First-principles data

Ca2In2S5, sheet, two layers, parallel, S over S; r2SCAN+D3(BJ); interlayer binding energy of the bilayer: 0.148 J m⁻²